C7H4FO5PZn2 (P21/c) by r²SCAN+rVV10 -> mean Bader basin volume V_Bader of Zn 9.7 Å3, mean Bader basin volume V_Bader of H 6.6 Å3, mean Bader basin volume V_Bader of C 11.0 Å3, mean Bader basin volume V_Bader of P 3.4 Å3, mean Bader basin volume V_Bader of O 15.9 Å3, mean Bader basin volume V_Bader of F 13.4 Å3
Sr2Pt4GaSn3 (P-4m2) by r²SCAN -> mean Bader basin volume V_Bader of Sr 18.9 Å3, mean Bader basin volume V_Bader of Pt 26.9 Å3, mean Bader basin volume V_Bader of Ga 16.6 Å3, mean Bader basin volume V_Bader of Sn 20.7 Å3
C10H11CrNO2 (P21/m) by r²SCAN+rVV10 -> mean Bader basin volume V_Bader of N 12.2 Å3, mean Bader basin volume V_Bader of H 6.3 Å3, mean Bader basin volume V_Bader of Cr 9.0 Å3, mean Bader basin volume V_Bader of C 10.8 Å3, mean Bader basin volume V_Bader of O 18.9 Å3
Ca3Au3Ga (C2/m) by r²SCAN -> mean Bader basin volume V_Bader of Ca 14.8 Å3, mean Bader basin volume V_Bader of Au 34.5 Å3, mean Bader basin volume V_Bader of Ga 19.7 Å3
Hf2GeSi (P21/m) by r²SCAN -> mean Bader basin volume V_Bader of Hf 14.8 Å3, mean Bader basin volume V_Bader of Ge 20.9 Å3, mean Bader basin volume V_Bader of Si 19.6 Å3
YAgSe2 (P212121) by r²SCAN -> mean Bader basin volume V_Bader of Ag 21.9 Å3, mean Bader basin volume V_Bader of Y 15.1 Å3, mean Bader basin volume V_Bader of Se 31.4 Å3
ZrMoSb4 (Cm) by r²SCAN -> mean Bader basin volume V_Bader of Zr 15.3 Å3, mean Bader basin volume V_Bader of Mo 17.3 Å3, mean Bader basin volume V_Bader of Sb 26.9 Å3
Ba6Tc2ON6 (R-3) by r²SCAN -> mean Bader basin volume V_Bader of Ba 26.5 Å3, mean Bader basin volume V_Bader of Tc 21.1 Å3, mean Bader basin volume V_Bader of O 15.8 Å3, mean Bader basin volume V_Bader of N 17.7 Å3
dicesium disulfide (P41212) by r²SCAN+rVV10 -> mean Bader basin volume V_Bader of Cs 39.7 Å3, mean Bader basin volume V_Bader of S 35.4 Å3
PrIrGe (Pnma) by r²SCAN -> mean Bader basin volume V_Bader of Pr 19.5 Å3, mean Bader basin volume V_Bader of Ir 23.5 Å3, mean Bader basin volume V_Bader of Ge 17.4 Å3
Chevrel phase CaMo6Se8 by r²SCAN -> mean Bader basin volume V_Bader of Ca 14.6 Å3, mean Bader basin volume V_Bader of Mo 14.2 Å3, mean Bader basin volume V_Bader of Se 27.2 Å3
Y4Rh3Au (P4/mmm) by r²SCAN -> mean Bader basin volume V_Bader of Y 14.8 Å3, mean Bader basin volume V_Bader of Rh 26.3 Å3, mean Bader basin volume V_Bader of Au 27.6 Å3